First-principles data

According to r²SCAN with HSE06 band edges, Al at the Zn position in ordered Mg$_{0.125}$Zn$_{0.875}$O (space group Cm) (Wyck. 2a, frac. coords. 0.58 0 0.67, most defect-favoring growth limit) (remark: further charges may be stable) has a formation energy at the VBM for charge state +1 of -2.43 eV.